First-principles data

Task: estimate the HSEsol result for indium(I) tetraiodoindate(III) in Pnna.
Answer: cell volume 1008 Å³, number of atoms in the cell 24 and volume per atom 42.02 Å³

Task: estimate the GGA-PBEsol result for CsInS2 in C2/c.
Answer: unit-cell volume (Z = 4) 547.7 Å³ and volume per atom 34.23 Å³

Q: What does GGA-PBEsol give for NiRh4Si2 in R-3m?
A: The unit-cell volume (hexagonal axes, Z = 3) is 275.6 Å³.

Task: estimate the r²SCAN result for As2MgZr in P-3m1.
Answer: unit-cell volume (4 atoms) 83.52 Å³

Q: What does r2SCAN+rVV10+SOC give for Te6TiZr2 in P-3m1?
A: The unit-cell volume (Z = 1) is 266.2 Å³ and the volume per atom is 29.57 Å³.

Task: estimate the r²SCAN result for AgIn6La in Cmmm.
Answer: cell volume (16 atoms) 413.8 Å³

Q: What does r²SCAN give for AuIn6Ni2Pd in Pm?
A: The unit cell volume (10 atoms) is 194.2 Å³.

Task: estimate the PET-MAD (a learned potential that was trained on r2SCAN), at its own relaxed structure and not DFT's result for Pb3Zr5 in P63/mcm.
Answer: conventional cell volume 378.2 Å³ and number of formula units Z 2

Q: What does r2SCAN+U give for Au2Mn2O5 in R-3m?
A: The cell volume (hexagonal axes, Z = 3) is 343.4 Å³ and the volume per atom is 12.72 Å³.

Task: estimate the r²SCAN result for C2LaNY2 in P-3m1.
Answer: unit cell volume 102.7 Å³ and number of formula units Z 1

Q: What does GGA-PBE give for O3Ta2V in P4/mmm?
A: The cell volume is 71.58 Å³ and the number of atoms in the cell is 6.

Q: What does rVV10 give for Be4Br6ClI in P1?
A: The cell volume is 324.2 Å³ and the number of atoms in the cell is 12.